{"formula": "Ti8Si16O47S", "sg": "#1", "xc": "r2SCANh", "unit-cell volume (72 atoms) [Å³]": 843.8}
{"formula": "ZnS", "sg": "P3m1", "xc": "PBE", "cell volume V [Å³]": 403.7, "number of formula units Z": 10, "volume per atom [Å³]": 20.19}
{"formula": "ZrSnSe4", "sg": "#115", "xc": "SevenNet-l3i5 (machine-learned potential)", "cell volume [Å³]": 153.2, "number of formula units Z": 1}
{"formula": "Zr3Se4Te2", "sg": "#164", "xc": "HSE06+D3(BJ)", "conventional cell volume [Å³]": 226.5, "number of formula units Z": 1}
{"formula": "La2RuPdC", "sg": "#123", "xc": "r2SCAN", "unit cell volume (5 atoms) [Å³]": 108.6}
{"formula": "LaMgSn", "sg": "#194", "xc": "r2SCAN", "cell volume V (Z = 2) [Å³]": 167.2}
{"formula": "KCu4AsS4", "sg": "#4", "xc": "r2SCAN", "unit cell volume [Å³]": 387.0, "number of formula units Z": 2, "volume per atom [Å³]": 19.35}
{"formula": "Ta2NbCo9", "sg": "P-3m1", "xc": "PET-MAD-S 1.6 (machine-learned potential)", "unit cell volume (12 atoms) [Å³]": 140.2}